Calculated properties

Task: estimate the r2SCAN with HSE06 band edges result for As on N's site in Ga27As26N in P1 (in the growth that favours it most) (remark: Its formation energy is below zero at every Fermi level, so either the crystal takes up this defect in bulk, or a competing phase that would limit it isn't listed).
Answer: formation energy with the Fermi level at midgap -1.28 eV

Task: estimate the PET-OMAD-S (machine-learned potential) result for PbGe3 in I-42d.
Answer: lowest zone-center optical phonon frequency (negative if imaginary) 36.29 1/cm

Task: estimate the r²SCAN result for VTeF2 in P2/c.
Answer: mean local plus induced spin moment per V atom 2.89 μ_B

Q: What does HSE06 with spin–orbit coupling give for silver metagermanate (Ag2GeO3) in P212121?
A: The Seebeck coefficient S_a of the undoped material at 900 K is -556 μV/K, the undoped thermopower at 900 K with ∇T along b is -588 μV/K and the undoped thermopower at 900 K with ∇T along c is -690 μV/K.

Q: What does HSE06 give for KCuCl2 in R-3m (+2% biaxial strain in the (0001) plane)?
A: The computed energy gap is 4.77 eV.

Task: estimate the r2SCAN+U result for CoAm2O4 in P-1.
Answer: D(E_F) 0.40 per eV per atom

Task: estimate the r²SCAN result for Rb2SOF4 in Cmcm.
Answer: electron effective mass along a 1.3 m_0, c-axis electron effective mass 5.9 m_0 and electron effective mass m_e* along the b direction 12 m_0

Q: What does r2SCAN+rVV10 give for C8H20AuF6N4P in C2/m?
A: The number of 2p electrons per carbon atom in filled states is 3.0, the centroid of the occupied C 2p PDOS (E_VBM = 0) is -5.05 eV, the number of 3p electrons per phosphorus atom in filled states is 0.8, the centroid of the occupied P 3p PDOS (E_VBM = 0) is -8.28 eV, the number of 2p electrons per fluorine atom in filled states is 5.6 and the centroid of the occupied F 2p PDOS (E_VBM = 0) is -5.16 eV.

Task: estimate the r²SCAN result for Hf4C2SeS in P-6m2.
Answer: occupied S 3p band center relative to the Fermi level -5.66 eV

Task: estimate the r2SCAN+rVV10 result for ZrSbS4 in C2/m.
Answer: minimum Zr–S interatomic distance 2.57 angstrom and minimum Sb–S interatomic distance 2.60 angstrom

Q: What does r2SCAN+U give for CoFeF4 in P21/c?
A: The average vibrational frequency of the cobalt atoms is 220 1/cm, the average vibrational frequency of the iron atoms is 217 1/cm and the average vibrational frequency of the fluorine atoms is 288 1/cm.

Task: estimate the r2SCAN+rVV10 result for C20H10ClFN2O in P-1.
Answer: m*_DOS (electrons) 7.4 m_0, electron effective density of states (Nc) at room temperature 5.1e+20 cm⁻³, energy offset of the second conduction band from the first 0.14 eV, hole effective mass m_p* 9.0 m_0, density-of-states mass m_d* for holes 6.1 m_0 and N_v at room temperature 3.8e+20 cm⁻³

Task: estimate the r2SCAN+rVV10 result for RbO(001) [Immm] covered by CdS(11-20) [P63mc].
Answer: W_sep 0.318 J m⁻², smallest cross-interface atomic separation 3.45 angstrom and dipole potential step across the interface 2.48 eV

Task: estimate the GGA-PBEsol result for La3Cu3Sb4 in I-43d (-1.5% biaxial strain in the (110) plane).
Answer: computed energy gap 0.18 eV

Task: estimate the HSE06 result for a random solid solution of CaAlGa3O7 in C2/c.
Answer: computed band-gap energy (incl. SOC) 4.76 eV and computed band-gap bowing 0.27 eV

Q: What does r²SCAN give for Sc12Co6Pt in Im-3?
A: The magnitude of the Co quadrupole coupling constant is 44.6 MHz, the position of the highest-frequency peak in the cobalt NQR spectrum is 9.26 MHz and the electric field gradient V_zz at Pt is 0.00 ×10²¹ V/m².